diffusion Monte Carlo on cohesion (with LDA's fixed nodes, against r²SCAN) gives ZnBeSe2 (I-42d, #122) a DMC correction to E_coh of -0.08 eV atom⁻¹.